Simulation summary

r2SCAN run on F9 Hg3 Rb1 (P6/mmm, No. 191) finished: L* value = 53, CIELAB a* (+ red, − green) = 7, CIELAB yellow-blue coordinate b* = 34, CIE 1976 a,b chroma = 35
r2SCAN run on VCuZn (I4mm) finished: L* value = 78, CIELAB a* (+ red, − green) = -2, CIELAB yellow-blue coordinate b* = 0.00, CIE 1976 a,b chroma = 2
r2SCAN run on Au6 Hf2 Zr1 (C2/m, No. 12) finished: L* value = 75, CIELAB a* (+ red, − green) = 0.00, CIELAB yellow-blue coordinate b* = 3, CIE 1976 a,b chroma = 3
r2SCAN run on Au1 Ir1 Sn4 (P4/mmm, No. 123) finished: L* value = 81, CIELAB a* (+ red, − green) = -3, CIELAB yellow-blue coordinate b* = 7, CIE 1976 a,b chroma = 8
r2SCAN run on Sr2MgPd4Al3 (P-4m2) finished: L* value = 88, CIELAB a* (+ red, − green) = -4, CIELAB yellow-blue coordinate b* = 10, CIE 1976 a,b chroma = 11
r2SCAN run on In1 La4 N1 (Cmcm, No. 63) finished: L* value = 80, CIELAB a* (+ red, − green) = 0.00, CIELAB yellow-blue coordinate b* = 6, CIE 1976 a,b chroma = 6
r2SCAN run on Pd12Cu3Au (P4/mmm) finished: L* value = 85, CIELAB a* (+ red, − green) = 1, CIELAB yellow-blue coordinate b* = 2, CIE 1976 a,b chroma = 3
r2SCAN run on half-Heusler MnPdSb finished: L* value = 63, CIELAB a* (+ red, − green) = -1, CIELAB yellow-blue coordinate b* = -9, CIE 1976 a,b chroma = 9